{"compound": "AgF3", "space_group": "P6322", "method": "MS1", "cell volume [Å³]": 112.0, "number of atoms in the cell": 8}
{"compound": "GeSiO4", "space_group": "Pmn21", "method": "rigid-ion Morse (force field)", "cell volume [Å³]": 106.4, "number of formula units Z": 2}
{"compound": "CsGeTeS2", "space_group": "P1", "method": "HSE06", "cell volume (10 atoms) [Å³]": 371.4}
{"compound": "Mn4Co11Ge5", "space_group": "R-3m", "method": "r2SCAN", "cell volume (hexagonal axes, Z = 3) [Å³]": 691.8}
{"compound": "DyPtAu", "space_group": "P-62m", "method": "r2SCAN", "cell volume (9 atoms) [Å³]": 182.3}
{"compound": "BaSr2Ti3O9", "space_group": "P-3m1", "method": "rigid-ion Morse (force field)", "cell volume [Å³]": 184.9, "number of formula units Z": 1, "volume per atom [Å³]": 12.33}
{"compound": "SnGeO4", "space_group": "Cmmm", "method": "mBEEF", "cell volume [Å³]": 128.6, "number of atoms in the cell": 12}
{"compound": "RbAuC2", "space_group": "P4/mmm", "method": "r2SCAN", "cell volume [Å³]": 104.9, "number of atoms in the cell": 4}
{"compound": "C10H7As3", "space_group": "P-1", "method": "rVV10", "cell volume [Å³]": 519.6, "number of atoms in the cell": 40}
{"compound": "Cs2AgFe2O3", "space_group": "P63/m", "method": "r2SCAN", "cell volume (Z = 2) [Å³]": 359.4}
{"compound": "SiSn", "space_group": "Pmm2", "method": "PBEsol", "cell volume [Å³]": 214.5, "number of formula units Z": 4}
{"compound": "Al3AsSb2", "space_group": "Cm", "method": "r2SCAN", "cell volume [Å³]": 652.7, "number of formula units Z": 4, "volume per atom [Å³]": 27.19}
{"compound": "CsBrF2", "space_group": "R-3m", "method": "r2SCAN-L", "cell volume (hexagonal axes) [Å³]": 369.2, "number of atoms in the cell": 12}
{"compound": "AgNi3Fe2O4(BO3)2", "space_group": "P2/m", "method": "r2SCAN+U", "cell volume [Å³]": 177.5, "number of formula units Z": 1, "volume per atom [Å³]": 9.860}
{"compound": "Ag2CdSiSe3Te", "space_group": "Cm", "method": "SOGGA", "cell volume (16 atoms) [Å³]": 414.2}
{"compound": "TaAs", "space_group": "I41md", "method": "MS2", "cell volume [Å³]": 136.1, "number of formula units Z": 4, "volume per atom [Å³]": 17.02}
{"compound": "BSb", "space_group": "R-3m", "method": "r2SCAN", "cell volume (hexagonal axes, Z = 6) [Å³]": 222.7}
{"compound": "Pb3Hf2S7", "space_group": "I4/mmm", "method": "HSE06", "cell volume [Å³]": 591.3, "number of atoms in the cell": 24}
{"compound": "ZrMo2Se8", "space_group": "C2/m", "method": "r2SCAN+D3(BJ)", "cell volume [Å³]": 559.9, "number of atoms in the cell": 22}
{"compound": "YAgOSe", "space_group": "R-3m", "method": "HSE06", "cell volume (hexagonal axes, 24 atoms) [Å³]": 447.4}
{"compound": "AuO", "space_group": "C2/c", "method": "MACE-MPA-0 (machine-learned potential)", "cell volume [Å³]": 268.5, "number of atoms in the cell": 16, "volume per atom [Å³]": 16.78}
{"compound": "α-BaZn2As2", "method": "r2SCAN-L", "cell volume [Å³]": 468.8, "number of formula units Z": 4}
{"compound": "Ba3B2Ti3O12", "space_group": "P-62m", "method": "r2SCAN", "cell volume (20 atoms) [Å³]": 255.7}
{"compound": "MgLa", "space_group": "P4/nmm", "method": "mBEEF", "cell volume (Z = 2) [Å³]": 119.3}
{"compound": "NaLiS", "space_group": "Imm2", "method": "PBEsol", "cell volume [Å³]": 116.4, "number of atoms in the cell": 6}
{"compound": "TlPbTa3O7(TeO3)F2", "space_group": "P212121", "method": "r2SCAN", "cell volume [Å³]": 1138, "number of atoms in the cell": 72}
{"compound": "HfZrTiNi4As2P2", "space_group": "Pm", "method": "r2SCAN", "cell volume [Å³]": 161.0, "number of atoms in the cell": 11}
{"compound": "WO2F2", "space_group": "Pmc21", "method": "rVV10", "cell volume [Å³]": 198.1, "number of atoms in the cell": 10}
{"compound": "Y2ScGa6", "space_group": "P6/mmm", "method": "PET-OMAD-S (machine-learned potential)", "cell volume [Å³]": 174.8, "number of atoms in the cell": 9}
{"compound": "TaAsF8", "space_group": "P1", "method": "r2SCAN+D4", "cell volume [Å³]": 149.0, "number of atoms in the cell": 10}
{"compound": "KSbO3", "space_group": "R-3", "method": "MACE-MPA-0 (machine-learned potential)", "cell volume (hexagonal axes) [Å³]": 479.8, "number of formula units Z": 6}
{"compound": "Zr5Te4", "space_group": "I4/m", "method": "PBEsol", "cell volume (Z = 2) [Å³]": 437.5}